Simulation summary

PET-OMat-S (machine-learned potential) run on PdAuZn (Cm), -1.5% biaxial strain in the (001) plane finished: lowest optical-branch frequency at the BZ center (negative for an imaginary mode) = 68.84 cm^-1
r2SCAN+rVV10 run on Cs2SnAs2 (Ibam, #72) finished: nearest-neighbour Sn–As distance = 2.64 Å, nearest-neighbour Cs–As distance = 3.74 Å
SevenNet-l3i5 (machine-learned potential) run on PdNi6Au3Sn2 (P-3m1, #164) finished: E_f = -0.07 eV/atom
r2SCAN meta-GGA run on CuAgAu2 (P4/mmm, #123) finished: Im ε_inter at ħω = 0.5 eV = 26, Im ε_inter at ħω = 0.75 eV = 20, Im ε_inter at ħω = 1 eV = 11, Im ε_inter at ħω = 1.25 eV = 5.2, Im ε_inter at ħω = 1.5 eV = 2.7, Im ε_inter at ħω = 2 eV = 3.9
r2SCAN meta-GGA run on SrLa2O4 (Cmcm, #63) finished: zz component of the Sr electric-field-gradient tensor in its principal axis system = 7.06 ×10²¹ V/m², Sr quadrupolar asymmetry parameter ηQ = 0.86, modulus of the strontium nuclear quadrupole coupling e²Qq/h = 52.0 MHz, highest pure quadrupole resonance frequency of strontium = 8.13 MHz, zz component of the La electric-field-gradient tensor in its principal axis system = -13.8 ×10²¹ V/m², La quadrupolar asymmetry parameter ηQ = 0.75
r2SCAN+rVV10 run on perovskite YScO3(110)/hexagonal GaN(10-10) stack finished: work of separation (WoS) = 2.00 J/m², d_min (film–substrate) = 1.89 Å, potential step due to the interface dipole = -0.31 eV
r2SCAN+rVV10 run on Rb4HfS4 (101) (I-42m, #121) finished: γ_surf = 0.14 J/m²
r2SCAN meta-GGA run on Co3Zn22 (C2/m, #12) finished: number of electrons in occupied 3d states per Co atom = 8.3, barycentre of the filled part of the Co 3d band referenced to the Fermi energy = -1.46 eV, number of electrons in occupied 3d states per Zn atom = 10, barycentre of the filled part of the Zn 3d band referenced to the Fermi energy = -7.73 eV
DD-RSH-CAM run on CsAu2F7 (C2/c, #15), fluorine vacancy defect, crystallographic site 8f, atomic coordinates (0.13, 0.03, 0.05) finished: (+/0) charge transition level above the VBM = 3.89 eV, (+/0) charge transition level below the CBM = 3.88 eV, (0/-) charge transition level above the VBM = 6.13 eV, (0/-) charge transition level below the CBM = 1.63 eV
HSE06 + SOC run on PbSO4 (Pnma), electrons finished: thermoelectric power at 900 K and a carrier density of 1e+18 cm⁻³ = -792 μV/K, thermoelectric power at 900 K and a carrier density of 1e+19 cm⁻³ = -594 μV/K, thermoelectric power at 900 K and a carrier density of 1e+20 cm⁻³ = -395 μV/K, thermoelectric power at 900 K and a carrier density of 1e+21 cm⁻³ = -200 μV/K
r2SCAN+U+rVV10 run on MnInCl6 (C2, #5) finished: calculated Eg (1L) = 0.65 eV, calculated single-layer minimum direct Eg (same spin channel) = 0.69 eV
HSE06 hybrid DFT run on NaSrP3O9 (P-1, #2) finished: calculated electronic band gap = 7.49 eV
r2SCAN+rVV10 run on C14H24N6Rb2 (P-1, #2) finished: shear elastic modulus = 8.0 GPa, Young's modulus = 20.6 GPa, Poisson's ratio ν = 0.29, theoretical density = 1.83 g/cm³, incompressibility K = 16.0 GPa, elastic anisotropy index Aᵁ = 1.3
HSE06 hybrid DFT run on CoMn3O8 (R-3m, #166) finished: largest magnitude of the magnetisation integrated over one Mn-centred atomic sphere = 2.69 Bohr magnetons, largest magnitude of the magnetisation integrated over one Co-centred atomic sphere = 1.13 Bohr magnetons
DFT-LDA run on Au3Ag3Al2 (10-10) (P-62m, #189), 12.5 Å thin film (remark: doubtful: it includes the strain energy of another functional's geometry) finished: γ_surf = 1.58 J/m²
r2SCAN meta-GGA run on Zr2NiPAs (P6_3/mmc, #194), random solid solution finished: E_f = -1.28 eV/atom